Calculated properties

r²SCAN+U gives ZnNi2MnO6 (space group R3) a cell volume (hexagonal axes) of 283.2 Å³ and a number of formula units Z of 3.

r2SCAN predicts that Co3CuO (space group Pm-3m) has a cell volume of 52.60 Å³ and a number of formula units Z of 1.

r²SCAN+U gives monoclinic LiCoBr2F (space group #12) a cell volume (Z = 32) of 3130 Å³ and a volume per atom of 19.56 Å³.

r2SCAN predicts that hexagonal RbZnSb (space group #194) has a cell volume (6 atoms) of 201.9 Å³.

MS2 predicts that cubic BaTiO3 has a cell volume of 64.01 Å³, a number of formula units Z of 1 and a volume per atom of 12.80 Å³.

PET-OMAD-S+D3(BJ) (machine-learned potential) predicts that rhombohedral CsMgH3 (space group #166) has a cell volume (hexagonal axes, 45 atoms) of 679.3 Å³.

r2SCAN predicts that monoclinic Li4(OH)3Br (space group #11) has a cell volume of 262.9 Å³ and a number of atoms in the cell of 22.

r²SCAN+rVV10 gives Lu(NH3)Cl3 (space group P-1) a cell volume of 562.2 Å³ and a number of atoms in the cell of 32.

r2SCAN predicts that cubic Na3OBr (space group #221) has a cell volume (5 atoms) of 93.30 Å³.

r2SCAN predicts that triclinic Ag2InAlSeS3 (space group #1) has a cell volume of 189.1 Å³ and a number of atoms in the cell of 8.

HISS predicts that tetragonal TaTiSi (space group #139) has a cell volume of 184.4 Å³ and a number of atoms in the cell of 12.

r2SCAN predicts that beta-BeO has a cell volume of 57.12 Å³ and a number of formula units Z of 4.

SG4 predicts that monoclinic Sb6Te3Se (space group #6) has a cell volume of 288.6 Å³, a number of formula units Z of 1 and a volume per atom of 28.86 Å³.

rev-vdW-DF2 gives AlB2-type HfB2 (space group P6/mmm) a cell volume (3 atoms) of 29.59 Å³ and a volume per atom of 9.863 Å³.

r2SCAN predicts that Ca2Mg2AsSe2Cl (space group Imm2) has a cell volume of 377.7 Å³, a number of formula units Z of 2 and a volume per atom of 23.60 Å³.

r²SCAN+rVV10 gives monoclinic ZrNiZn3 (space group #11) a cell volume of 146.6 Å³ and a number of formula units Z of 2.

r²SCAN+D3(BJ)+SOC predicts that NbTiN2 (space group Pmc21) has a cell volume (Z = 2) of 81.32 Å³.

r2SCAN gives GaPtAg6 (space group P4/mmm) a cell volume (8 atoms) of 134.3 Å³.

r2SCAN predicts that hexagonal KZn4SnAs2 (space group #187) has a cell volume (Z = 1) of 182.3 Å³ and a volume per atom of 22.79 Å³.

PBE predicts that orthorhombic Ag2Se (space group #64) (remark: doubtful: it relaxed to a cell whose proportions differ from the given one's by over 8%) has a cell volume (12 atoms) of 256.1 Å³.

r2SCAN predicts that monoclinic Nd(SH)2Cl (space group #11) has a cell volume (12 atoms) of 226.1 Å³.

r²SCAN+rVV10 predicts that orthorhombic Cd2SbAs (space group #29) has a cell volume of 417.4 Å³, a number of formula units Z of 4 and a volume per atom of 26.09 Å³.

BKS (force field) predicts that monoclinic SiO2 (space group #8) (remark: doubtful) has a cell volume of 1389 Å³ and a number of atoms in the cell of 72.

r2SCAN gives Cs2SnBrCl3I2 (space group Fmm2) a cell volume (36 atoms) of 1361 Å³.